Calculated properties

DFT-r2SCAN predicts that BaCaIr2N2 (P-4m2) has a V_zz(Ba) of -14.7 ×10²¹ V/m², an asymmetry parameter of the electric field gradient at Ba of 0.00, a Ba NQCC (absolute value) of 83.9 MHz, a frequency of the uppermost Ba NQR line of 42.0 MHz, a V_zz(Ca) of -0.34 ×10²¹ V/m² and an asymmetry parameter of the electric field gradient at Ca of 0.00.
DFT-r2SCAN gives PtGe2 (Pa-3) a density of 10.11 g cm⁻³, an E_hull (compound itself excluded from the hull) of 111 meV/atom, a cohesive energy E_c of 4.70 eV atom⁻¹ and a density of states at the Fermi energy of 0.50 per eV per atom.
RPBE predicts that a (100) slab of Zr2V3Si4 (P21/c, no. 14) (remark: on (100), C next to Si, V and Zr, O to Zr) has a RPBE energy of CO fragments coadsorbed on neighboring sites of -1.81 eV.
r2SCAN+rVV10 predicts that V(110) (Im-3m) deposited on CuBr(100) (F-43m) (remark: this method failed a lab check: work of separation) has a work of separation W_sep of 2.36 J m-2.
PET-OMat-S (machine-learned potential) gives ScIn2Ga2N5 (R3m, no. 160) a lowest ω_opt(Γ) (< 0 if imaginary) of 55.83 cm^-1.
r2SCAN+U predicts that SrLaFeSnO6 (P21, no. 4) has a total magnetic moment per atom of 0.00 Bohr magnetons per atom.
a dielectric-dependent hybrid+SOC predicts that β-Al0.5Ga1.5O3/β-Al0.25In0.25Ga1.5O3 on β-Al0.25In0.25Ga1.5O3(010) has a conduction band lineup (second layer measured from the first layer) of -0.449 eV, a calculated energy gap of the first layer of 5.315 eV and a calculated energy gap of the second layer of 4.944 eV.
DFT-r2SCAN predicts that Ca6PdAg5 (Cmmm, no. 65) has a Drude plasma frequency of 5.68 eV, an rms Fermi velocity ⟨v_F²⟩^(1/2) of 6.38 ×10⁵ m/s, a figure of merit ρ_0λ of 11.0 ×10⁻¹⁶ Ω m², a lowest plasma frequency ω_p of 5.60 eV, a maximum plasma frequency of 5.75 eV and a product of resistivity and electron mean free path along the most favourable axis of 10.8 ×10⁻¹⁶ Ω m².
r2SCAN+SOC gives Dy2CdGe2 (P4/mbm, no. 127) (remark: The undoped crystal's own electrons and holes change the coefficient by 10 μV/K or more up to 10²¹ per cm³ at 300 K, up to 10²¹ at 600 K and up to 10²¹ at 900 K, and the second set's often at heavier doping and lower temperature too. Those values hang on the overlap, and on giving electrons and holes the same relaxation time. r2SCAN can close a real gap. In the DFT code and without spin-orbit coupling, HSE06 gives these bands no gap) an electrical conductivity per relaxation time σ/τ of the undoped material at 300 K of 180 ×10¹⁸ per Ω m s, an electrical conductivity per relaxation time σ/τ of the undoped material at 600 K of 180 ×10¹⁸ per Ω m s and an electrical conductivity per relaxation time σ/τ of the undoped material at 900 K of 170 ×10¹⁸ per Ω m s.
r2SCAN+SOC gives holes in alpha-BaCaAlF7 (remark: The holes are so heavy that they may hop rather than move in bands, which the calculation assumes) a thermoelectric power (TEP) at 600 K with doping of 1e+18 per cubic centimetre of 776 μV K⁻¹, a thermoelectric power (TEP) at 600 K with doping of 1e+19 per cubic centimetre of 578 μV K⁻¹, a thermoelectric power (TEP) at 600 K with doping of 1e+20 per cubic centimetre of 379 μV K⁻¹ and a thermoelectric power (TEP) at 600 K with doping of 1e+21 per cubic centimetre of 175 μV K⁻¹.
rVV10 predicts that W2O2ClF5 (C2/m) has a volume of 14.4 Å³/atom.
r2SCAN+U gives TiV2MoO6 (R3, no. 146) an E(VB) − E(VB−1) in the spin channel of the valence-band maximum of 0.00 eV.